Pd$_{2}$PtAu$_{2}$ in C2/m, no. 12 by r2SCAN => convex hull distance ΔE$_{hull}$ 96 meV per atom, E$_{coh}$ per atom 4.14 eV atom⁻¹, N(E$_{F}$) 0.99 per eV per atom, γ$_{band}$ 11.65 mJ/(mol K²), ρ$_{calc}$ 16.48 g cm⁻³, formation enthalpy with spin-orbit coupling -0.003 eV atom⁻¹
Ba$_{2}$ZnSbSe$_{5}$ in Cmc2$_{1}$, no. 36 by r²SCAN+rVV10 => convex hull distance ΔE$_{hull}$ 68 meV per atom, E$_{coh}$ per atom 3.80 eV atom⁻¹, N(E$_{F}$) 0.36 per eV per atom, γ$_{band}$ 7.65 mJ/(mol K²), ρ$_{calc}$ 5.55 g cm⁻³, formation enthalpy with spin-orbit coupling -1.303 eV atom⁻¹
Y$_{3}$CuSiSe$_{7}$ in P6$_{3}$, no. 173 by r2SCAN => C$_{v}$(50 K) 103 J/(mol K), C$_{v}$(100 K) 202 J/(mol K), C$_{v}$(200 K) 263 J/(mol K), C$_{v}$(298 K) 281 J/(mol K), C$_{v}$(600 K) 294 J/(mol K), C$_{v}$(1000 K) 298 J/(mol K)
Zn$_{5}$Cr$_{2}$N$_{7}$ in Cc, no. 9, double counting: fixed, bands: pbesol, kelvin: 600 by PBEsol+DMFT at 600 K with a fixed double counting => proportion of states on the magnetic ions at the poorer edge of the DMFT band gap, defined as 0 if the gap is absent or set by a broad band 0.00 %, electronic heat capacity coefficient by DMFT 34 mJ/(mol K²)
VSi2C3 in Cmc21, on the lattice of MoSi2C3 by PBEsol+DMFT => Sommerfeld coefficient γ 15.270 mJ/(mol K²)
Zr$_{3}$InN in Cmcm, no. 63 by r²SCAN, harmonic => r2SCAN ratio of the top to the bottom of the first phonon gap (1 if gapless) 1.67, phonon zero-point energy computed with the r2SCAN functional 41.0 meV per atom, r2SCAN vibrational entropy at 298 K 144.5 J/(mol K)
Zr$_{5}$VC$_{6}$ in P$\bar{3}$m1, no. 164 by PBEsol+DMFT => Sommerfeld coefficient γ 10.26 mJ/(mol K²)
LaRu in P6$_{3}$/mmc, no. 194 by r2SCAN => convex hull distance ΔE$_{hull}$ 0.0 meV per atom, E$_{coh}$ per atom 5.36 eV atom⁻¹, N(E$_{F}$) 0.46 per eV per atom, γ$_{band}$ 2.20 mJ/(mol K²), ρ$_{calc}$ 7.82 g cm⁻³
Sc$_{4}$Pd$_{4}$Pt$_{5}$ in I4/m, no. 87 by r2SCAN => convex hull distance ΔE$_{hull}$ 50 meV per atom, E$_{coh}$ per atom 5.72 eV atom⁻¹, N(E$_{F}$) 0.37 per eV per atom, γ$_{band}$ 11.3 mJ/(mol K²), ρ$_{calc}$ 12.4 g cm⁻³, formation enthalpy with spin-orbit coupling -1.004 eV atom⁻¹
La$_{2}$IrZnIn in P2$_{1}$/m, no. 11 by r2SCAN => convex hull distance ΔE$_{hull}$ 47 meV per atom, E$_{coh}$ per atom 4.41 eV atom⁻¹, N(E$_{F}$) 0.56 per eV per atom, γ$_{band}$ 6.60 mJ/(mol K²), ρ$_{calc}$ 8.38 g cm⁻³, formation enthalpy with spin-orbit coupling -0.629 eV atom⁻¹
HfN in P6$_{3}$/mmc, no. 194 by r2SCAN => softest optical mode frequency at q = 0 (negative if unstable) 130.6 cm⁻¹, direction-averaged CLTE at room temperature 6.007 ppm/K, basal-plane linear expansion coefficient α$_{⊥}$ at room temperature 5.492 ppm/K, α$_{c}$ at room temperature 7.036 ppm/K, overall Grueneisen parameter (T = 300 K) 1.823, heat capacity C$_{p}$ at room temperature 39.44 J/(mol K); vs observed: HfN (Fm-3m): linear thermal expansion coefficient = 6.9 10⁻⁶/K (293 to 1373 K, porosity 3.1%), heat capacity = 40.4 J/(mol K); HfN (cubic B1, Fm-3m): linear thermal expansion coefficient = 6.9 10⁻⁶/K (273 to 1273 K); HfN (fcc, Fm-3m): linear thermal expansion coefficient = 6.9 10⁻⁶/K
full-Heusler TiPd$_{2}$Sn by PBEsol+DMFT => Sommerfeld coefficient γ 6.188 mJ/(mol K²)
Co$_{2}$ZrGa Heusler alloy by r2SCAN => convex hull distance ΔE$_{hull}$ 0.0 meV per atom, E$_{coh}$ per atom 4.93 eV atom⁻¹, N(E$_{F}$) 0.25 per eV per atom, γ$_{band}$ 2.32 mJ/(mol K²), ρ$_{calc}$ 8.29 g cm⁻³
Fe3Sn in Pmmn by r2SCAN => convex hull distance ΔE$_{hull}$ 115 meV per atom, E$_{coh}$ per atom 4.20 eV atom⁻¹, N(E$_{F}$) 0.49 per eV per atom, γ$_{band}$ 4.64 mJ/(mol K²), ρ$_{calc}$ 8.40 g cm⁻³, formation enthalpy with spin-orbit coupling 0.115 eV atom⁻¹
amorphous Ge8Te60S32 by r²SCAN+rVV10 (remark: a learned potential made the glass) => phonon entropy at room temperature 5.28 k_B per atom, zero-point vibrational energy 26.0 meV per atom
CoN in F$\bar{4}$3m, no. 216, -1.5% axial strain in the [110] direction by PBEsol+DMFT => Sommerfeld coefficient γ 5.114 mJ/(mol K²)
Sr$_{8}$ZnSn$_{2}$ in C2/m, no. 12 by r2SCAN => convex hull distance ΔE$_{hull}$ 58 meV per atom, E$_{coh}$ per atom 2.42 eV atom⁻¹, N(E$_{F}$) 0.37 per eV per atom, γ$_{band}$ 9.5 mJ/(mol K²), ρ$_{calc}$ 3.76 g cm⁻³, formation enthalpy with spin-orbit coupling -0.390 eV atom⁻¹
HfRuAl in P-62m by r2SCAN => convex hull distance ΔE$_{hull}$ 89 meV per atom, E$_{coh}$ per atom 6.09 eV atom⁻¹, N(E$_{F}$) 0.66 per eV per atom, γ$_{band}$ 4.68 mJ/(mol K²), ρ$_{calc}$ 10.2 g cm⁻³, formation enthalpy with spin-orbit coupling -0.676 eV atom⁻¹
HfTaCr4 in F-43m by PBEsol+DMFT => Sommerfeld coefficient γ 10.068 mJ/(mol K²)
Fe$_{5}$Si in P$\bar{6}$2m, no. 189, keeping the Ni$_{5}$Si lattice by PBEsol+DMFT => Sommerfeld coefficient γ 59.016 mJ/(mol K²)
LaRhSi$_{3}$ in I4mm, no. 107 by r2SCAN => superconducting gap parameter Δ 0.34 meV, superconducting gap spread 66 %, London magnetic penetration depth 57 nm, coherence length 230 nm, γ (with electron-phonon mass enhancement) 6.6 mJ/(K² mol of formula units), density of states at the Fermi level for both spins 0.37 per eV per atom; vs observed: Sommerfeld coefficient = 6.05 mJ/(mol K²) (normal state)
BiNiB3O7 in Aem2 by r²SCAN+U => S$_{vib}$(50 K) 10 J/(mol K), S$_{vib}$(100 K) 34 J/(mol K), S$_{vib}$(200 K) 91 J/(mol K), S$_{vib}$(298 K) 150 J/(mol K), S$_{vib}$(600 K) 300 J/(mol K), S$_{vib}$(1000 K) 437 J/(mol K)
CaIr$_{2}$Ga$_{2}$ in I4/mmm, no. 139 by r2SCAN => convex hull distance ΔE$_{hull}$ 49 meV per atom, E$_{coh}$ per atom 5.01 eV atom⁻¹, N(E$_{F}$) 0.32 per eV per atom, γ$_{band}$ 3.75 mJ/(mol K²), ρ$_{calc}$ 10.16 g cm⁻³, formation enthalpy with spin-orbit coupling -0.594 eV atom⁻¹
Li$_{4}$MnI$_{6}$F in F$\bar{4}$3m, no. 216 by r²SCAN+U+rVV10 => convex hull distance ΔE$_{hull}$ 132 meV per atom, N(E$_{F}$) 0.34 per eV per atom, γ$_{band}$ 9.6 mJ/(mol K²), ρ$_{calc}$ 3.74 g cm⁻³, formation enthalpy with spin-orbit coupling -1.287 eV atom⁻¹